First-principles data

At the PBEsol level, SrAs2 (space group #11) shows a minimum optical phonon frequency ω_min at the Γ point (imaginary modes negative) of 59.77 1/cm.

According to r²SCAN, CuInSeS (space group I212121) has a net magnetization of 0.0 μ_B/atom.

According to r2SCAN with HSE06 band edges, Al on Zn's site in ZnSe2O5 (space group Pbcn) has a ZPL position for hole capture by a center of charge 0 of 2.76 eV, a Franck-Condon shift dFC for capture of a hole by a center of charge 0 of 1.81 eV, a mean phonon energy of the q → q + 1 hole-capture transition with q = 0 of 42 meV, a lower bound on the Huang–Rhys factor S for hole capture in charge state 0 of 43.6, a classical barrier ΔEb for non-radiative hole capture in the 0 charge state of 0.12 eV and a luminescence band maximum for radiative capture of a hole by the defect with charge 0 of 0.95 eV.

At the HSE06 level, Cs2CuNbTe4 (space group #70) shows a theoretical smallest direct gap of 1.94 eV.

According to r²SCAN, K2TeO2F4 (space group #87) (in the Rb2TeO2F4 lattice) (remark: doubtful) has a hole conductivity effective mass (directional harmonic mean) of 9.116 mₑ.

According to HSE06, BaSnTeO6 (space group #149) has a theoretical smallest direct gap of 4.65 eV.

According to r²SCAN, CrTi3S6 (space group #148) has a ρ of 3.64 g cm⁻³, an energy above the lowest-energy combination of other phases of 2 meV per atom, a cohesive energy per atom of 5.02 eV per atom and an electronic density of states at the Fermi level N(EF) of 0.42 per eV per atom.

At the PBEsol level, K2TiN2 (space group P-3m1) shows a minimum optical phonon frequency ω_min at the Γ point (imaginary modes negative) of 95.54 1/cm.

At the r2SCAN shifted to the HSE06 gap level, NaPuWO4(SO4) (space group #82) shows a direct absorption edge (α = 1 μm⁻¹) of 3.28 eV, a theoretical E_onset − Eg of 0.13 eV, a direct absorption edge (α = 10 μm⁻¹) of 5.69 eV, an optical absorption coefficient for vertical transitions at a wavelength of 589 nm of 0.00 per μm and an ideal solar cell efficiency η (thickness L = 0.5 μm, direct absorption) of 1.5 %.

According to r²SCAN, BaBeSiO4 (space group #8) has an elastic stiffness constant C46 of -18.8 GPa.

At the r2SCAN+rVV10 level, K2InCl4F (space group #123) shows an n-type DOS effective mass of 0.55 mₑ, an effective density of states in the conduction band at room temperature of 1e+19 cm^-3, a CB1–CB2 separation of 2.56 eV, an effective mass of holes of 1.9 mₑ, a m*_DOS,h of 2.8 mₑ and an effective density of states for holes at room temperature of 1.2e+20 cm^-3.

According to r2SCAN+rVV10, Tl4TeSe2 (space group #63) has an ε2 at 0.5 eV excluding the intraband (Drude) term of 14, an ε2 at 0.75 eV excluding the intraband (Drude) term of 10, an ε2 at 1 eV excluding the intraband (Drude) term of 9.2, an ε2 at 1.25 eV excluding the intraband (Drude) term of 12, an ε2 at 1.5 eV excluding the intraband (Drude) term of 11 and an ε2 at 2 eV excluding the intraband (Drude) term of 9.0.

At the r2SCAN+D3(BJ) level, a sheet of boron monoselenide (BSe) (2L, parallel orientation, Se eclipsing Se) shows a binding energy per unit area between the two layers of 0.204 J m⁻².

At the r²SCAN level, Ni6Sb (space group #166) shows an ε2 at 0.5 eV excluding the intraband (Drude) term of 108, an ε2 at 0.75 eV excluding the intraband (Drude) term of 54, an ε2 at 1 eV excluding the intraband (Drude) term of 37, an ε2 at 1.25 eV excluding the intraband (Drude) term of 25, an ε2 at 1.5 eV excluding the intraband (Drude) term of 19 and an ε2 at 2 eV excluding the intraband (Drude) term of 17.

According to r2SCAN+U, CrTiO3(OH) (space group Pmc21) has an average chromium spin moment with its induced spin polarisation included of 3 μB.

According to r2SCAN + SOC, holes in YCuS2 (space group #62) has a max. power factor/τ (Seebeck magnitude ≥ 100 μV/K, T = 300 K) of 11 ×10¹⁰ W/(m K² s).

According to HSE06, MoSCl3 (space group #15) has a theoretical band gap of 2.8 eV.

According to a hydrogen-like model (on r2SCAN+rVV10's band mass), Ag_i in Ag2SnTe2S (space group #36) (remark: a hydrogen-like estimate) has a donor level below the CBM of 0.01 eV and a min(ET − EV, EC − ET) for the deepest defect level of 0.01 eV.

At the r2SCAN+U+rVV10 level, Rb2WBr2F4 (space group #139) shows a number of 4p electrons per rubidium atom in filled states of 6.0, a centroid of the occupied Rb 4p PDOS (E_VBM = 0) of -10.01 eV, a number of 5d electrons per tungsten atom in filled states of 3.5, a centroid of the occupied W 5d PDOS (E_VBM = 0) of -3.67 eV, a number of 4p electrons per bromine atom in filled states of 5.5 and a centroid of the occupied Br 4p PDOS (E_VBM = 0) of -2.02 eV.

According to r2SCAN+rVV10, BaCaSnSb2 (space group #36) has a ΔEf of -0.9 eV per atom.

At the GFN1-xTB (tight binding) level, In3Al2P4As (space group R3m) (remark: without LO-TO splitting) shows a top zone-centre optical mode of 420 1/cm.

According to r²SCAN, NiRuCuGe (space group #216) has a DOS(EF) of 0.47 per eV per atom.

At the r2SCAN+rVV10 level, Tl2InPaTe4 (space group #10) shows a bare plasma frequency ωpl of 1.76 eV, an rms band velocity at the Fermi level of 3.47 ×10⁵ m/s, a figure of merit ρ0λ of 58.6 ×10⁻¹⁶ Ω m², a smallest intraband plasma frequency of 0.90 eV, a Drude plasma energy (maximum over directions) of 2.52 eV and a resistivity–mean free path product along the best axis of 29.0 ×10⁻¹⁶ Ω m².

At the r²SCAN level, Zr4Ta2Ge3C3 (space group #15) shows a DOS(EF) of 0.39 per eV per atom.